{"formula": "Pt2S3", "sg": "R-3m", "xc": "r²SCAN + SOC", "remark": "The undoped crystal's own electrons and holes change the coefficient by 10 μV/K or more up to 10²¹ per cm³ at 300 K, up to 10²¹ at 600 K and up to 10²¹ at 900 K, and the second set's often at heavier doping and lower temperature too. Those values hang on the overlap, and on giving electrons and holes the same relaxation time. r2SCAN can close a real gap. HSE06 gives these bands no gap", "undoped conductivity over relaxation time (300 K) [×10¹⁸ per Ω m s]": 150, "undoped conductivity over relaxation time (600 K) [×10¹⁸ per Ω m s]": 150, "undoped conductivity over relaxation time (900 K) [×10¹⁸ per Ω m s]": 150}
{"formula": "AuI (aurous iodide)", "sg": "P4_2/ncm, tetragonal", "xc": "r²SCAN + SOC", "undoped conductivity over relaxation time (900 K) [×10¹⁸ per Ω m s]": 0.0015}
{"formula": "holmium copper germanide HoCuGe", "sg": "P6_3/mmc, hexagonal", "xc": "r²SCAN + SOC", "remark": "The undoped crystal's own electrons and holes change the coefficient by 10 μV/K or more up to 10²¹ per cm³ at 300 K, up to 10²¹ at 600 K and up to 10²¹ at 900 K, and the second set's often at heavier doping and lower temperature too. Those values, of which some even have their sign reversed, hang on the overlap, and on giving electrons and holes the same relaxation time. r2SCAN can close a real gap. In the DFT code and without spin-orbit coupling, HSE06 gives these bands no gap", "undoped conductivity over relaxation time (a, 300 K) [×10¹⁸ per Ω m s]": 210, "undoped conductivity over relaxation time (a, 600 K) [×10¹⁸ per Ω m s]": 210, "undoped conductivity over relaxation time (a, 900 K) [×10¹⁸ per Ω m s]": 200, "undoped conductivity over relaxation time (c, 300 K) [×10¹⁸ per Ω m s]": 71, "undoped conductivity over relaxation time (c, 600 K) [×10¹⁸ per Ω m s]": 78, "undoped conductivity over relaxation time (c, 900 K) [×10¹⁸ per Ω m s]": 89}
{"formula": "FeAl3 (iron trialuminide)", "sg": "P4_2/mnm, tetragonal", "xc": "r²SCAN + SOC", "remark": "The undoped crystal's own electrons and holes change the coefficient by 10 μV/K or more up to 10¹⁸ per cm³ at 300 K, up to 10¹⁹ at 600 K and up to 10²⁰ at 900 K, and the second set's often at heavier doping and lower temperature too. Those values hang on the gap, and on giving electrons and holes the same relaxation time. HSE06 gives these bands a gap of 0.65 eV", "undoped conductivity over relaxation time (300 K) [×10¹⁸ per Ω m s]": 0.014, "undoped conductivity over relaxation time (600 K) [×10¹⁸ per Ω m s]": 0.54, "undoped conductivity over relaxation time (900 K) [×10¹⁸ per Ω m s]": 2.2}
{"formula": "mercury tin selenide Hg2SnSe4", "sg": "I-4, tetragonal", "xc": "HSE06 + SOC", "undoped conductivity over relaxation time (a, 600 K) [×10¹⁸ per Ω m s]": 0.00043, "undoped conductivity over relaxation time (a, 900 K) [×10¹⁸ per Ω m s]": 0.017, "undoped conductivity over relaxation time (c, 600 K) [×10¹⁸ per Ω m s]": 0.00037, "undoped conductivity over relaxation time (c, 900 K) [×10¹⁸ per Ω m s]": 0.014}
{"formula": "Ge1 Hg1 Se1", "sg": "C2/m, monoclinic", "xc": "HSE06 + SOC", "undoped conductivity over relaxation time (third, 300 K) [×10¹⁸ per Ω m s]": 28, "undoped conductivity over relaxation time (third, 600 K) [×10¹⁸ per Ω m s]": 30, "undoped conductivity over relaxation time (third, 900 K) [×10¹⁸ per Ω m s]": 33}
{"formula": "La2 O5 Se2 Ti2", "sg": "C2/m, monoclinic", "xc": "r²SCAN + SOC", "remark": "The undoped crystal's own electrons and holes change the coefficient by 10 μV/K or more up to 10¹⁸ per cm³ at 900 K, and the second set's often at heavier doping and lower temperature too. Those values hang on the gap, and on giving electrons and holes the same relaxation time. r2SCAN usually makes a gap too narrow. HSE06 gives these bands a gap of 1.50 eV", "undoped conductivity over relaxation time (best conducting, 600 K) [×10¹⁸ per Ω m s]": 0.0036, "undoped conductivity over relaxation time (best conducting, 900 K) [×10¹⁸ per Ω m s]": 0.078, "undoped conductivity over relaxation time (second, 600 K) [×10¹⁸ per Ω m s]": 0.0032, "undoped conductivity over relaxation time (second, 900 K) [×10¹⁸ per Ω m s]": 0.071, "undoped conductivity over relaxation time (third, 600 K) [×10¹⁸ per Ω m s]": 3.4e-05, "undoped conductivity over relaxation time (third, 900 K) [×10¹⁸ per Ω m s]": 0.0010}
{"formula": "copper phosphide CuP10", "sg": "P-1, triclinic", "xc": "r²SCAN + SOC", "remark": "The undoped crystal's own electrons and holes change the coefficient by 10 μV/K or more up to 10¹⁸ per cm³ at 900 K, and the second set's often at heavier doping and lower temperature too. Those values hang on the gap, and on giving electrons and holes the same relaxation time. r2SCAN usually makes a gap too narrow. HSE06 gives these bands a gap of 1.67 eV", "undoped conductivity over relaxation time (best conducting, 600 K) [×10¹⁸ per Ω m s]": 0.00031, "undoped conductivity over relaxation time (best conducting, 900 K) [×10¹⁸ per Ω m s]": 0.018, "undoped conductivity over relaxation time (second, 600 K) [×10¹⁸ per Ω m s]": 0.00015, "undoped conductivity over relaxation time (second, 900 K) [×10¹⁸ per Ω m s]": 0.0089, "undoped conductivity over relaxation time (third, 600 K) [×10¹⁸ per Ω m s]": 6.5e-05, "undoped conductivity over relaxation time (third, 900 K) [×10¹⁸ per Ω m s]": 0.0038}
{"formula": "barium gold arsenide BaAuAs", "sg": "P6_3/mmc, hexagonal", "xc": "r²SCAN + SOC", "remark": "The undoped crystal's own electrons and holes change the coefficient by 10 μV/K or more up to 10²⁰ per cm³ at 300 K, up to 10²⁰ at 600 K and up to 10²⁰ at 900 K, and the second set's often at heavier doping and lower temperature too. Those values, of which some even have their sign reversed, hang on the overlap, and on giving electrons and holes the same relaxation time. r2SCAN can close a real gap", "undoped conductivity over relaxation time (a, 300 K) [×10¹⁸ per Ω m s]": 26, "undoped conductivity over relaxation time (a, 600 K) [×10¹⁸ per Ω m s]": 30, "undoped conductivity over relaxation time (a, 900 K) [×10¹⁸ per Ω m s]": 36, "undoped conductivity over relaxation time (c, 300 K) [×10¹⁸ per Ω m s]": 1.8, "undoped conductivity over relaxation time (c, 600 K) [×10¹⁸ per Ω m s]": 2.2, "undoped conductivity over relaxation time (c, 900 K) [×10¹⁸ per Ω m s]": 3.0}
{"formula": "Sr5Ca3Si4", "sg": "Pm", "xc": "r²SCAN + SOC", "remark": "The undoped crystal's own electrons and holes change the coefficient by 10 μV/K or more up to 10¹⁸ per cm³ at 600 K and up to 10¹⁹ at 900 K, and the second set's often at heavier doping and lower temperature too. Those values, of which some even have their sign reversed, hang on the gap, and on giving electrons and holes the same relaxation time. r2SCAN usually makes a gap too narrow. HSE06 gives these bands a gap of 0.84 eV", "undoped conductivity over relaxation time (600 K) [×10¹⁸ per Ω m s]": 0.013, "undoped conductivity over relaxation time (900 K) [×10¹⁸ per Ω m s]": 0.19}
{"formula": "ordered GeTe0.8Se0.2", "sg": "I4/mmm, tetragonal", "xc": "HSE06 + SOC", "undoped conductivity over relaxation time (600 K) [×10¹⁸ per Ω m s]": 0.99, "undoped conductivity over relaxation time (900 K) [×10¹⁸ per Ω m s]": 4.8}
{"formula": "barium strontium gold phosphide BaSrAuP", "sg": "F-43m, cubic", "xc": "r²SCAN + SOC", "remark": "The undoped crystal's own electrons and holes change the coefficient by 10 μV/K or more up to 10¹⁹ per cm³ at 900 K, and the second set's often at heavier doping and lower temperature too. Those values hang on the gap, and on giving electrons and holes the same relaxation time. r2SCAN usually makes a gap too narrow. HSE06 gives these bands a gap of 0.91 eV", "undoped conductivity over relaxation time (600 K) [×10¹⁸ per Ω m s]": 0.0098, "undoped conductivity over relaxation time (900 K) [×10¹⁸ per Ω m s]": 0.24}